Ta2MoMn (Fm-3m) was studied in r2SCAN meta-GGA, where its imaginary part of the interband dielectric function at 0.5 eV equals 65, its imaginary part of the interband dielectric function at 0.75 eV equals 37, its imaginary part of the interband dielectric function at 1 eV equals 32, its imaginary part of the interband dielectric function at 1.25 eV equals 21, its imaginary part of the interband dielectric function at 1.5 eV equals 21 and its imaginary part of the interband dielectric function at 2 eV equals 23.
Within r2SCAN meta-GGA, orthorhombic Pd6Sr3As4P2 (Immm) is found to have an imaginary part of the interband dielectric function at 0.5 eV of 42, an imaginary part of the interband dielectric function at 0.75 eV of 32, an imaginary part of the interband dielectric function at 1 eV of 23, an imaginary part of the interband dielectric function at 1.25 eV of 14, an imaginary part of the interband dielectric function at 1.5 eV of 12 and an imaginary part of the interband dielectric function at 2 eV of 12.
Within r2SCAN meta-GGA, tetragonal Ga8PtZr2 (P4/mmm) is found to have an imaginary part of the interband dielectric function at 0.5 eV of 112, an imaginary part of the interband dielectric function at 0.75 eV of 63, an imaginary part of the interband dielectric function at 1 eV of 42, an imaginary part of the interband dielectric function at 1.25 eV of 35, an imaginary part of the interband dielectric function at 1.5 eV of 25 and an imaginary part of the interband dielectric function at 2 eV of 19.
tetragonal AlSc2Ge2 (P4/mbm) was studied in r2SCAN meta-GGA, where its imaginary part of the interband dielectric function at 3 eV equals 18 and its imaginary part of the interband dielectric function at 5 eV equals 11.
Within r2SCAN meta-GGA, tetragonal AlZnPdRh (P4mm) is found to have an imaginary part of the interband dielectric function at 3 eV of 9.2 and an imaginary part of the interband dielectric function at 5 eV of 6.2.
Within r2SCAN meta-GGA, orthorhombic Zn5Ni3 (Cmmm) is found to have an imaginary part of the interband dielectric function at 3 eV of 15 and an imaginary part of the interband dielectric function at 5 eV of 8.7.
Within r2SCAN meta-GGA, VW2Mo (Fm-3m) is found to have an imaginary part of the interband dielectric function at 3 eV of 23 and an imaginary part of the interband dielectric function at 5 eV of 22.
rhombohedral Sc2AsTe (R-3m) was studied in r2SCAN meta-GGA, where its imaginary part of the interband dielectric function at 0.5 eV equals 5.3, its imaginary part of the interband dielectric function at 0.75 eV equals 2.2, its imaginary part of the interband dielectric function at 1 eV equals 1.8, its imaginary part of the interband dielectric function at 1.25 eV equals 6.7, its imaginary part of the interband dielectric function at 1.5 eV equals 9.4 and its imaginary part of the interband dielectric function at 2 eV equals 7.7.
tetragonal IrTa2Ti2 (I4/mmm) was studied in r2SCAN meta-GGA, where its imaginary part of the interband dielectric function at 3 eV equals 17 and its imaginary part of the interband dielectric function at 5 eV equals 13.
Within r2SCAN meta-GGA, Mn6AlSi (P4/mmm) is found to have an imaginary part of the interband dielectric function at 3 eV of 17 and an imaginary part of the interband dielectric function at 5 eV of 9.3.
Within r2SCAN meta-GGA, orthorhombic Mo3Nb4Ti (Pmmm) is found to have an imaginary part of the interband dielectric function at 3 eV of 19 and an imaginary part of the interband dielectric function at 5 eV of 20.
tetragonal ZnIrLa2C (P4/mmm) was studied in r2SCAN meta-GGA, where its imaginary part of the interband dielectric function at 3 eV equals 7.5 and its imaginary part of the interband dielectric function at 5 eV equals 7.0.
cubic InAu2Th (Fm-3m) was studied in r2SCAN meta-GGA, where its imaginary part of the interband dielectric function at 3 eV equals 11 and its imaginary part of the interband dielectric function at 5 eV equals 9.4.
Within r2SCAN meta-GGA, tetragonal Ag2CuSc3 (P4/mmm) is found to have an imaginary part of the interband dielectric function at 3 eV of 8.0 and an imaginary part of the interband dielectric function at 5 eV of 7.0.
orthorhombic Zn2Ca4Ba (Cmmm) was studied in r2SCAN meta-GGA, where its imaginary part of the interband dielectric function at 3 eV equals 4.6 and its imaginary part of the interband dielectric function at 5 eV equals 2.7.
Mg5IrAg4 (P4/mmm) was studied in r2SCAN meta-GGA, where its imaginary part of the interband dielectric function at 0.5 eV equals 69, its imaginary part of the interband dielectric function at 0.75 eV equals 35, its imaginary part of the interband dielectric function at 1 eV equals 32, its imaginary part of the interband dielectric function at 1.25 eV equals 19, its imaginary part of the interband dielectric function at 1.5 eV equals 15 and its imaginary part of the interband dielectric function at 2 eV equals 14.